First-principles data

We ran r2SCAN+rVV10 on C12H11BrN2O (P-1) and found that its electron mass (at 2° from [1−10]) is 1.6 m_e, its electron mass (at 10° from c) is 2.6 m_e and its electron mass (at 21° from [111]) is 3.9 m_e.
When 6H-Ba3CoSb2O9 is calculated with r2SCAN+U, the electron mass (in the ab plane) is 0.39 m_e and the electron mass (along c) is 0.37 m_e.
When SbBrO2F6 (P2/c) is calculated with r2SCAN+rVV10, the electron mass (at 8° from a) is 1.2 m_e and the electron mass (at 8° from the normal to the ab plane) is 5.3 m_e.
We ran r2SCAN+rVV10 on RbInThCl6 (P-31c) and found that its electron mass (in the ab plane) is 2.9 m_e and its electron mass (along c) is 0.86 m_e.
When GaZrBr5 (C2/c) is calculated with r2SCAN+rVV10, the electron mass (along c) is 0.50 m_e, the electron mass (along b) is 3.4 m_e and the electron mass (normal to the bc plane) is 15 m_e.
We ran r2SCAN on NASICON-type LiTi2(PO4)3 and found that its electron mass (in the ab plane) is 16 m_e and its electron mass (along c) is 11 m_e.
We ran r2SCAN on La2InO2 (I4/mmm) and found that its electron mass (in the ab plane) is 1.5 m_e and its electron mass (along c) is 1.0 m_e.
We ran r2SCAN+rVV10 on Cs2MgSe2 (Ibam) and found that its electron mass (along c) is 0.27 m_e, its electron mass (along a) is 0.28 m_e and its electron mass (along b) is 0.30 m_e.